With r2SCAN, we obtain for SrRhF6 (P-1) a CV,m at 50 K of 39.2 J/(mol K), a CV,m at 100 K of 87.2 J/(mol K), a CV,m at 200 K of 140.8 J/(mol K), a CV,m at 298 K of 165.6 J/(mol K), a CV,m at 600 K of 189.6 J/(mol K) and a CV,m at 1000 K of 196.0 J/(mol K).

With r2SCAN, we obtain for TiMnIrSi (F-43m) a CV,m at 50 K of 11.2 J/(mol K), a CV,m at 100 K of 40.4 J/(mol K), a CV,m at 200 K of 75.6 J/(mol K), a CV,m at 298 K of 87.6 J/(mol K), a CV,m at 600 K of 96.4 J/(mol K) and a CV,m at 1000 K of 98.4 J/(mol K).

Calculations on Zn4MnTe4Se (I-4) with r²SCAN+rVV10 yield a CV,m at 50 K of 101 J/(mol K), a CV,m at 100 K of 181 J/(mol K), a CV,m at 200 K of 228 J/(mol K), a CV,m at 298 K of 239 J/(mol K), a CV,m at 600 K of 247 J/(mol K) and a CV,m at 1000 K of 249 J/(mol K).

With r2SCAN, we obtain for Sr5CaO6 (C2/m) a CV,m at 50 K of 49 J/(mol K), a CV,m at 100 K of 142 J/(mol K), a CV,m at 200 K of 234 J/(mol K), a CV,m at 298 K of 266 J/(mol K), a CV,m at 600 K of 290 J/(mol K) and a CV,m at 1000 K of 296 J/(mol K).

With r²SCAN+rVV10, we obtain for MgGa2Se2S2 (R-3m) a CV,m at 50 K of 41.3 J/(mol K), a CV,m at 100 K of 95.9 J/(mol K), a CV,m at 200 K of 144.2 J/(mol K), a CV,m at 298 K of 158.9 J/(mol K), a CV,m at 600 K of 170.8 J/(mol K) and a CV,m at 1000 K of 172.9 J/(mol K).

With r2SCAN, we obtain for Cd2Nb2O7 (Ima2) a CV,m at 50 K of 54 J/(mol K), a CV,m at 100 K of 111 J/(mol K), a CV,m at 200 K of 184 J/(mol K), a CV,m at 298 K of 220 J/(mol K), a CV,m at 600 K of 257 J/(mol K) and a CV,m at 1000 K of 267 J/(mol K).

Calculations on NaCdAlF6 (Pnma) with r2SCAN yield a CV,m at 50 K of 35.1 J/(mol K), a CV,m at 100 K of 88.2 J/(mol K), a CV,m at 200 K of 154.8 J/(mol K), a CV,m at 298 K of 185.4 J/(mol K), a CV,m at 600 K of 213.3 J/(mol K) and a CV,m at 1000 K of 220.5 J/(mol K).

Calculations on NbCoGe (F-43m) with r2SCAN yield a CV,m at 50 K of 9.3 J/(mol K), a CV,m at 100 K of 35.4 J/(mol K), a CV,m at 200 K of 60.3 J/(mol K), a CV,m at 298 K of 67.8 J/(mol K), a CV,m at 600 K of 72.9 J/(mol K) and a CV,m at 1000 K of 74.1 J/(mol K).

Calculations on epsilon-Cu3Sb with r2SCAN yield a CV,m at 50 K of 44.0 J/(mol K), a CV,m at 100 K of 77.2 J/(mol K), a CV,m at 200 K of 93.2 J/(mol K), a CV,m at 298 K of 96.8 J/(mol K), a CV,m at 600 K of 99.2 J/(mol K) and a CV,m at 1000 K of 99.6 J/(mol K). Experiment gives Cu3Sb (phase not stated) a heat capacity of 100 J/(mol K) (290 to 373 K, mean over 17-100 C).

With r2SCAN, we obtain for BiAlTeO6 (P312) a CV,m at 50 K of 27.0 J/(mol K), a CV,m at 100 K of 62.1 J/(mol K), a CV,m at 200 K of 124.2 J/(mol K), a CV,m at 298 K of 162.9 J/(mol K), a CV,m at 600 K of 205.2 J/(mol K) and a CV,m at 1000 K of 216.9 J/(mol K).

With r2SCAN, we obtain for Pb2TeO5 (C2/c) a CV,m at 50 K of 48.0 J/(mol K), a CV,m at 100 K of 84.8 J/(mol K), a CV,m at 200 K of 135.2 J/(mol K), a CV,m at 298 K of 161.6 J/(mol K), a CV,m at 600 K of 188.0 J/(mol K) and a CV,m at 1000 K of 195.2 J/(mol K).

With r2SCAN, we obtain for CuAlSe2 (R3m) a CV,m at 50 K of 32.8 J/(mol K), a CV,m at 100 K of 61.2 J/(mol K), a CV,m at 200 K of 84.8 J/(mol K), a CV,m at 298 K of 92.4 J/(mol K), a CV,m at 600 K of 97.6 J/(mol K) and a CV,m at 1000 K of 99.2 J/(mol K).

Calculations on NbO2 (I41/a) with r2SCAN yield a CV,m at 50 K of 5.7 J/(mol K), a CV,m at 100 K of 20.7 J/(mol K), a CV,m at 200 K of 44.7 J/(mol K), a CV,m at 298 K of 57.0 J/(mol K), a CV,m at 600 K of 69.3 J/(mol K) and a CV,m at 1000 K of 72.6 J/(mol K). When NbO2 (α, I41/a) is measured, the heat capacity is 57.48 J/(mol K) (298.15 K).

Calculations on 2H-CuAlO2 (P63/mmc) with r2SCAN yield a CV,m at 50 K of 9.6 J/(mol K), a CV,m at 100 K of 24.0 J/(mol K), a CV,m at 200 K of 51.6 J/(mol K), a CV,m at 298 K of 70.0 J/(mol K), a CV,m at 600 K of 90.4 J/(mol K) and a CV,m at 1000 K of 96.0 J/(mol K).

With r²SCAN+rVV10, we obtain for KCdCl3 (Pnma) a CV,m at 50 K of 48.5 J/(mol K), a CV,m at 100 K of 90.0 J/(mol K), a CV,m at 200 K of 114.0 J/(mol K), a CV,m at 298 K of 119.5 J/(mol K), a CV,m at 600 K of 123.5 J/(mol K) and a CV,m at 1000 K of 124.0 J/(mol K).

Calculations on ZnCoFe4O8 (F-43m) with r²SCAN+U yield a CV,m at 50 K of 28 J/(mol K), a CV,m at 100 K of 97 J/(mol K), a CV,m at 200 K of 211 J/(mol K), a CV,m at 298 K of 270 J/(mol K), a CV,m at 600 K of 326 J/(mol K) and a CV,m at 1000 K of 340 J/(mol K).